Simulation summary

orthorhombic Ho$_3$CoO$_6$ (Cmc2$_1$, No. 36)
functional: r2SCAN+rVV10, without spin-orbit coupling, averaged at 300 K, over all directions
average hole effective mass: 25.10 mₑ